With r2SCAN meta-GGA, we obtain for SmRh3B (Pm-3m) a density of 10.48 g/cm³, an energy above competing phases of -55 meV/atom and a states at Fermi level of 0.55 per eV per atom.
With r2SCAN meta-GGA, we obtain for Ti2LiS4 (#164) a density of 3.09 g/cm³, an energy above competing phases of 25 meV/atom, a cohesive energy of 4.83 eV/atom and a states at Fermi level of 0.37 per eV per atom.
Calculations on CrCsO2 (#166) with r²SCAN+U yield a density of 6.18 g/cm³ and an energy above competing phases of 190 meV/atom.
With r²SCAN+rVV10, we obtain for MgLuTlS3 (#11) a density of 6.19 g/cm³, an energy above competing phases of 40 meV/atom and a cohesive energy of 4.65 eV/atom.
With DFT (PBEsol), we obtain for TiLu3H8 (#221) a density of 8.649 g/cm³, a mean distance to the nearest neighbour of 1.993 Å, a lattice constant a of 4.813 Å, a mean distance from Lu to its 8 nearest neighbours of 2.135 Å and a mean distance from Ti to its 8 nearest neighbours of 1.945 Å.
Calculations on TcBi2O5 (#12) with r2SCAN meta-GGA yield a density of 8.39 g/cm³ and a cohesive energy of 4.55 eV/atom.
With r2SCAN meta-GGA, we obtain for YbB2C2 (P4/mbm) a density of 7.15 g/cm³, an energy above competing phases of 7 meV/atom, a cohesive energy of 6.43 eV/atom and a states at Fermi level of 0.71 per eV per atom.
Calculations on MnMgRbSb2 (#119) with r2SCAN meta-GGA yield a density of 4.34 g/cm³, an energy above competing phases of 49 meV/atom, a cohesive energy of 2.64 eV/atom and a states at Fermi level of 0.34 per eV per atom.
Calculations on Hf2BeSi (Amm2) with DFT (PBEsol) yield a density of 10.24 g/cm³ and a states at Fermi level of 0.52 per eV per atom.
Calculations on VAgRb2Se4 (#70) (non-spin-polarized) with r²SCAN+rVV10 yield a density of 4.45 g/cm³ and a cohesive energy of 3.58 eV/atom.
With DFT (PBE), we obtain for InPt2Eu (#63) a density of 12.56 g/cm³, an energy above competing phases of 81 meV/atom, a cohesive energy of 4.57 eV/atom and a states at Fermi level of 0.87 per eV per atom.
With r2SCAN meta-GGA, we obtain for inverse Heusler NiFe2Si a density of 7.41 g/cm³, a cohesive energy of 4.97 eV/atom and a states at Fermi level of 0.43 per eV per atom.